compound	space group	method	compression modulus [GPa]	observed
vanadium(III) oxide (V2O3)	P2_1/c, #14	r2SCAN+U	223	V2O3 (R-3c): bulk modulus = 173.5 GPa